Calculated properties

crystal  symmetry  functional  result
BiInNi6  P4/mmm  DFT (r2SCAN)  interband contribution to ε2 at 3 eV 9.0; interband contribution to ε2 at 5 eV 9.2
Al6NiCa  P4/mmm  DFT (r2SCAN)  interband contribution to ε2 at 0.5 eV 60; interband contribution to ε2 at 0.75 eV 26; interband contribution to ε2 at 1 eV 20; interband contribution to ε2 at 1.25 eV 18; interband contribution to ε2 at 1.5 eV 20; interband contribution to ε2 at 2 eV 19
Ga3IrY3Ge2  P-62m  DFT (r2SCAN)  interband contribution to ε2 at 0.5 eV 18; interband contribution to ε2 at 0.75 eV 7.5; interband contribution to ε2 at 1 eV 5.4; interband contribution to ε2 at 1.25 eV 11; interband contribution to ε2 at 1.5 eV 19; interband contribution to ε2 at 2 eV 26
EuCuP  P63/mmc  DFT (r2SCAN)  interband contribution to ε2 at 3 eV 11; interband contribution to ε2 at 5 eV 8.4
epsilon-FeSi-type NiSi  -  DFT (r2SCAN)  interband contribution to ε2 at 3 eV 10; interband contribution to ε2 at 5 eV 12
Ta2HfScC4  P2/m  DFT (r2SCAN)  interband contribution to ε2 at 0.5 eV 7.7; interband contribution to ε2 at 0.75 eV 8.2; interband contribution to ε2 at 1 eV 7.1; interband contribution to ε2 at 1.25 eV 6.6; interband contribution to ε2 at 1.5 eV 6.7; interband contribution to ε2 at 2 eV 10
Al14Ti  P4_2/mnm  DFT (r2SCAN)  interband contribution to ε2 at 3 eV 17; interband contribution to ε2 at 5 eV 3.1
PtNi8P2  Cm  DFT (r2SCAN)  interband contribution to ε2 at 3 eV 11; interband contribution to ε2 at 5 eV 6.5
CoWTi2  P4/mmm  DFT (r2SCAN)  interband contribution to ε2 at 3 eV 20; interband contribution to ε2 at 5 eV 12
LaTeS  P4/nmm  r2SCAN+rVV10  interband contribution to ε2 at 0.5 eV 6.4; interband contribution to ε2 at 0.75 eV 2.0; interband contribution to ε2 at 1 eV 1.2; interband contribution to ε2 at 1.25 eV 1.9; interband contribution to ε2 at 1.5 eV 2.3; interband contribution to ε2 at 2 eV 3.0
SnTiS3  P2_1/m  r2SCAN+rVV10  interband contribution to ε2 at 3 eV 9.3; interband contribution to ε2 at 5 eV 11
Y4ZnN2S  P-6m2  DFT (r2SCAN)  interband contribution to ε2 at 0.5 eV 19; interband contribution to ε2 at 0.75 eV 23; interband contribution to ε2 at 1 eV 36; interband contribution to ε2 at 1.25 eV 19; interband contribution to ε2 at 1.5 eV 7.8; interband contribution to ε2 at 2 eV 5.9
CdPtSr  Pnma  DFT (r2SCAN)  interband contribution to ε2 at 0.5 eV 33; interband contribution to ε2 at 0.75 eV 39; interband contribution to ε2 at 1 eV 27; interband contribution to ε2 at 1.25 eV 24; interband contribution to ε2 at 1.5 eV 17; interband contribution to ε2 at 2 eV 13
IrHf6Se2  P-62m  DFT (r2SCAN)  interband contribution to ε2 at 3 eV 15; interband contribution to ε2 at 5 eV 11
AlCuLa3  C2/m  DFT (r2SCAN)  interband contribution to ε2 at 0.5 eV 81; interband contribution to ε2 at 0.75 eV 63; interband contribution to ε2 at 1 eV 47; interband contribution to ε2 at 1.25 eV 34; interband contribution to ε2 at 1.5 eV 29; interband contribution to ε2 at 2 eV 21
Ba2C  P4/mmm  DFT (r2SCAN)  interband contribution to ε2 at 3 eV 2.9; interband contribution to ε2 at 5 eV 2.0
Ga4YLi  P-6m2  DFT (r2SCAN)  interband contribution to ε2 at 3 eV 25; interband contribution to ε2 at 5 eV 7.9
MnZr3Sc3As2  P-62m  DFT (r2SCAN)  interband contribution to ε2 at 3 eV 12; interband contribution to ε2 at 5 eV 10
AlAg2Pd2  I4/mmm  DFT (r2SCAN)  interband contribution to ε2 at 0.5 eV 40; interband contribution to ε2 at 0.75 eV 48; interband contribution to ε2 at 1 eV 39; interband contribution to ε2 at 1.25 eV 21; interband contribution to ε2 at 1.5 eV 9.2; interband contribution to ε2 at 2 eV 10
Mg4In5Bi  Pmmm  DFT (r2SCAN)  interband contribution to ε2 at 3 eV 6.2; interband contribution to ε2 at 5 eV 1.3
GaTaPd2  P4/mmm  DFT (r2SCAN)  interband contribution to ε2 at 3 eV 11; interband contribution to ε2 at 5 eV 11
GaCa2Si3  Fmmm  DFT (r2SCAN)  interband contribution to ε2 at 3 eV 17; interband contribution to ε2 at 5 eV 8.3
Sc2B3C  Pmm2  DFT (r2SCAN)  interband contribution to ε2 at 3 eV 12; interband contribution to ε2 at 5 eV 7.3
Ba4N2F  R-3m  r2SCAN+rVV10  interband contribution to ε2 at 0.5 eV 8.0; interband contribution to ε2 at 0.75 eV 2.0; interband contribution to ε2 at 1 eV 0.77; interband contribution to ε2 at 1.25 eV 0.40; interband contribution to ε2 at 1.5 eV 0.37; interband contribution to ε2 at 2 eV 3.4
Zn5MgSc6  Immm  DFT (r2SCAN)  interband contribution to ε2 at 0.5 eV 14; interband contribution to ε2 at 0.75 eV 4.3; interband contribution to ε2 at 1 eV 11; interband contribution to ε2 at 1.25 eV 21; interband contribution to ε2 at 1.5 eV 21; interband contribution to ε2 at 2 eV 17
InRuSc3  Fmmm  DFT (r2SCAN)  interband contribution to ε2 at 3 eV 16; interband contribution to ε2 at 5 eV 8.8
SnRh2Y6  Immm  DFT (r2SCAN)  interband contribution to ε2 at 0.5 eV 55; interband contribution to ε2 at 0.75 eV 42; interband contribution to ε2 at 1 eV 33; interband contribution to ε2 at 1.25 eV 28; interband contribution to ε2 at 1.5 eV 23; interband contribution to ε2 at 2 eV 19
Ni3La3Si  C2/m  DFT (r2SCAN)  interband contribution to ε2 at 3 eV 12; interband contribution to ε2 at 5 eV 6.3
Ir6ZrSc5  Immm  DFT (r2SCAN)  interband contribution to ε2 at 3 eV 8.1; interband contribution to ε2 at 5 eV 18
RuNb4Ta3  P4/mmm  DFT (r2SCAN)  interband contribution to ε2 at 3 eV 18; interband contribution to ε2 at 5 eV 17
SnGa5Sr2  Cmcm  DFT (r2SCAN)  interband contribution to ε2 at 3 eV 16; interband contribution to ε2 at 5 eV 5.4
Ga2AuPdSr  P4/nmm  DFT (r2SCAN)  interband contribution to ε2 at 0.5 eV 59; interband contribution to ε2 at 0.75 eV 50; interband contribution to ε2 at 1 eV 50; interband contribution to ε2 at 1.25 eV 31; interband contribution to ε2 at 1.5 eV 23; interband contribution to ε2 at 2 eV 14